| Formula | Space group | Functional | Result |
|---|---|---|---|
| Cu2Au8Ge | Immm | r2SCAN | copper electric field gradient (V_zz) 0.27 ×10²¹ V/m²; Cu quadrupolar asymmetry parameter η_Q 0.68; Cu quadrupolar coupling constant C_Q (absolute value) 1.41 MHz; highest zero-field quadrupole resonance frequency of the Cu nuclei 0.759 MHz; germanium electric field gradient (V_zz) 3.34 ×10²¹ V/m² |
| Fr1 K2 Ta1 Te4 | I-42m, no. 121 | r2SCAN+rVV10 | francium electric field gradient (V_zz) -20.1 ×10²¹ V/m²; Fr quadrupolar asymmetry parameter η_Q 0.00; potassium electric field gradient (V_zz) -2.28 ×10²¹ V/m²; K quadrupolar asymmetry parameter η_Q 0.31; K quadrupolar coupling constant C_Q (absolute value) 3.32 MHz; highest zero-field quadrupole resonance frequency of the K nuclei 1.69 MHz |